First-principles data

Cs₂Pm₂PuS₆ (C2/m) by r²SCAN+rVV10 → E_f -2.0 eV/atom
ZrNbMo₂Ge₂ (P4mm) by TM → E_f -0.5 eV/atom
CrSnSe2 (P21/m) by r²SCAN+rVV10 → E_f -0.6 eV/atom
Sc₄As₂BiSb (R3̄m), 2 + 2 superlattice by GGA-PBEsol → E_f -1.1 eV/atom
Mg2AlGa3Te8 (C2) by MACE-MPA-0+D3(BJ) (machine-learned potential) → E_f -0.5 eV/atom
Cs₂CuRhF₆ (Fm3̄m) by GGA-PBEsol → E_f -2.0 eV/atom
RbKMg₂BiSb (Aem2) by AM05 (remark: doubtful: it includes the strain energy of another functional's geometry) → E_f -0.6 eV/atom
B₂AsP (Pmc2₁) by HSE06 → E_f -0.3 eV/atom
Sr₂ZrNbO₆ (Fm3̄m) by r²SCAN → E_f -3.3 eV/atom
Pd2PtAu (P4/mmm) by PET-OMat-S (machine-learned potential) → E_f -0.1 eV/atom
KNaCdSnS₄ (C2) by GGA-PBEsol → E_f -0.8 eV/atom
zinc-blende CuCl by rev-vdW-DF2 → E_f -0.5 eV/atom [measured: formation enthalpy -136 kJ/mol (298.15 K)]
SrRh2GaGe (P4/nmm) by r²SCAN → E_f -0.8 eV/atom
AuPdAgIn (Pmmm) by MACE-MPA-0 (machine-learned potential) → E_f -0.3 eV/atom
Hf5O2N5 (C2/m) by LDA → E_f -2.4 eV/atom
AgCN (P6mm) by PBEsol+D3(BJ) → E_f 0.6 eV/atom [measured: AgCN (R3m): formation enthalpy 146 kJ/mol (298 K)]
CaAg₅F₈ (I4̄) by r²SCAN → E_f -1.8 eV/atom
tetragonal spinel ZnV₂O₄ by GGA-PBEsol → E_f -2.1 eV/atom
C7H10Cl2F6N3O4P3 (P21) by r²SCAN+rVV10 → E_f -0.9 eV/atom
ZnAl₂GeN₄ (Pm) by MACE-MPA-0+D3(BJ) (machine-learned potential) → E_f -0.9 eV/atom
LaPdCuGa₂ (I4̄m2) by r²SCAN → E_f -0.6 eV/atom
PbCl₂F (I4/mmm) by HSE06 → E_f -1.3 eV/atom
Na4AlGa3O8 (P1) by MACE-MPA-0 (machine-learned potential) → E_f -2.2 eV/atom
Fr₂AgBiI₆ (Fm3̄m) by r²SCAN+rVV10 → E_f -1.0 eV/atom
Ti₂VB₆ (P6/mmm) by r²SCAN → E_f -1.0 eV/atom
Y8MnFe4Sc2GaO24 (I41) by r²SCAN → E_f -3.1 eV/atom
Cu6SiGe (Pmm2), 1 + 1 superlattice by r²SCAN → E_f 0.0 eV/atom
Tl₂PbIn₂Cl₆ (C2/m) by r²SCAN+rVV10 → E_f -1.1 eV/atom
BaAu2 (P6/mmm) by MACE-MPA-0 (machine-learned potential) → E_f -0.7 eV/atom
orthorhombic PdS₂ by vdW-DF-cx → E_f -0.3 eV/atom [measured: formation enthalpy -78.211 kJ/mol, or -0.2702 eV/atom (298 K)]
DyH3 (P-3c1) by r²SCAN → E_f -0.7 eV/atom
La₄Co₃O₁₀ (Fmm2) by r²SCAN+U → E_f -2.7 eV/atom